Calculated properties

Compound & Theory & Remark & Result \\
\hline
amorphous tin-oxygen (33.3 at.% Sn and 66.7 at.% O) & r²SCAN & a learned potential made the glass & theoretical band gap with tail states included 1.22 eV \\
amorphous Si-Y-O-N (cation ratio Si:Y = 90:10, N/(N+O) = 0.17) & HSE & a learned potential made the glass & theoretical gap with tail states 4.732 eV \\
amorphous Si51Sr23Sc20Ti6 oxynitride with 14% N & r²SCAN & a learned potential made the glass & theoretical gap with tail states 3.228 eV \\